DFT results

crystal, space group, theory, ωp [eV], rms electron group velocity at EF [×10⁵ m/s], ρλ [×10⁻¹⁶ Ω m²], lowest Drude plasma frequency [eV], "ωp,max [eV]", ρλ along the most favorable axis [×10⁻¹⁶ Ω m²]
orthorhombic Mo₃IrB₃, Cmcm, r2SCAN, 3.85, 3.53, 12.6, 3.52, 4.38, 10.0
La4Bi2N2S, C2/m, r2SCAN+rVV10, 2.02, 4.47, 57.1, 0.58, 2.46, 37.5
LaEuPt2Ge4, Amm2, r2SCAN, 3.20, 3.91, 21.2, 2.00, 3.78, 15.8
tetragonal CaRh₂Zn₄, P4₂/mnm, r2SCAN, 4.89, 6.33, 14.3, 4.28, 5.93, 10.1